First-principles data

tetragonal NbAl in I4_1/amd
functional: r2SCAN meta-GGA
volume: 16.9 Å³ per atom

monoclinic Bi3AsSe3 in P2_1/m
functional: HSE06 with spin–orbit coupling
undoped conductivity over relaxation time (third, 300 K): 0.069 ×10¹⁸ per Ω m s
undoped conductivity over relaxation time (third, 600 K): 0.70 ×10¹⁸ per Ω m s
undoped conductivity over relaxation time (third, 900 K): 2.7 ×10¹⁸ per Ω m s

monoclinic CsSr(N3)3 in C2/c
functional: r2SCAN meta-GGA
bulk modulus: 28 GPa

hexagonal La2MgC in P6_3/mmc
functional: r2SCAN meta-GGA
remark: metallic, and in good metals electrons carry most of the heat
bulk over shear modulus: 2.97
longitudinal sound speed: 3.33 km/s
transverse sound speed: 1.60 km/s
mean sound speed: 1.80 km/s
Debye temperature: 177 K
minimum lattice thermal conductivity: 0.40 W/(m K)

VMn2Ru in F-43m
functional: r2SCAN meta-GGA
plasma frequency: 4.20 eV
rms Fermi velocity: 3.32 ×10⁵ m/s
resistivity times mean free path: 10.1 ×10⁻¹⁶ Ω m²
spin polarisation of current: -21 %

cubic V6GeAs in Pm-3
functional: r2SCAN meta-GGA
magnetic moment: 0.00 μB per atom

amorphous Ge7Te54S39
functional: r2SCAN+rVV10
remark: a learned potential made the glass; this method failed its lab check; its conductivities tend to be low
Allen-Feldman thermal conductivity (600 K): 0.142 W/(m K)

(010) orthorhombic La2Cu2O5 surface in Pbam, outermost layer O, subsurface La, from the bulk band edges
functional: r2SCAN meta-GGA
surface electron affinity: 3.60 eV

monoclinic Na3Cr2MoO6 in C2/m
functional: r2SCAN+U
magnetisation: 0.27 T

SrAg2AuIn in Imm2
functional: r2SCAN meta-GGA
mean Bader basin volume (Sr): 20.0 Å³
mean Bader basin volume (Ag): 23.8 Å³
mean Bader basin volume (Au): 28.8 Å³
mean Bader basin volume (In): 23.1 Å³

tetragonal K2BaSrSb2 in P-4m2
functional: SevenNet-l3i5 (machine-learned potential)
lowest optical phonon at the zone centre (negative if imaginary): 39.13 cm⁻¹

rhombohedral Sn3(PO4)F3 in R3
functional: r2SCAN meta-GGA
elastic constant (C15): 2.2 GPa

YNi4Sn in F-43m
functional: r2SCAN meta-GGA
field gradient Vzz (Y): 0.00 ×10²¹ V/m²
field gradient Vzz (Ni): -4.65 ×10²¹ V/m²
field gradient's asymmetry (Ni): 0.00
quadrupole coupling size (Ni): 18.2 MHz
highest NQR line (Ni): 9.11 MHz
field gradient Vzz (Sn): 0.00 ×10²¹ V/m²

SrMg(111)/Ta3AlC2(0001) interface
functional: r2SCAN+rVV10
work of separation: 2.48 J/m²
shortest distance across: 2.94 Å
contact potential: -2.11 eV

Mn3O4 in I41/amd
functional: r2SCAN+U
magnetisation: 0.00 T
lead of parallel spins over the best other order: -44 meV per magnetic atom
experiment: saturation magnetisation = 0.274 T (body-centred tetragonal, 0 K)

tetragonal KTbCu2F8 in I422
functional: HSE06 hybrid DFT
remark: 4f levels left out
calculated band gap: 5.58 eV

monoclinic SrSeO3 (strontium selenite) in P2_1/m, substitutional Y on the Sr site
functional: r2SCAN with HSE06 band edges
zero phonon line (hole capture at charge 0): 3.48 eV
relaxation energy (hole capture at charge 0): 2.09 eV
mean phonon energy (hole capture at charge 0): 43 meV
lower bound on the Huang Rhys factor (hole capture at charge 0): 48.2
classical barrier to nonradiative capture (hole capture at charge 0): 0.23 eV
emission peak if radiative (hole capture at charge 0): 1.39 eV

LiSiAsO5 in P321
functional: HSE06 hybrid DFT
calculated band gap: 4.47 eV

layered perovskite Rb2NiF4
functional: HSE06 hybrid DFT
calculated band gap: 6.24 eV

TiCu4Zn5 in P4/mmm
functional: r2SCAN meta-GGA
magnetic moment: 0.00 μB per atom

tetragonal Sc3Cu2Ag in P4/mmm
functional: r2SCAN meta-GGA
mean Bader charge (Sc): 1.50 e
mean Bader charge (Cu): -1.54 e
mean Bader charge (Ag): -1.43 e

kesterite Cu2BeSnSe4
functional: r2SCAN meta-GGA
formation energy: -0.48 eV per atom

tetragonal Y4CS3 in I4/mmm
functional: DFT (PBEsol)
lowest optical phonon at the zone centre (negative if imaginary): 97.64 cm⁻¹
resistivity from phonons at 300 K (in the basal plane): 21.43 μΩ cm
resistivity from phonons at 300 K (along c): 29.49 μΩ cm
electron-phonon coupling constant λ: 0.432
electrons' mean free path at 300 K: 7.225 nm

tetragonal Pd3Zn in I4/mmm
functional: r2SCAN meta-GGA
shear modulus: 41 GPa
Young's modulus: 114 GPa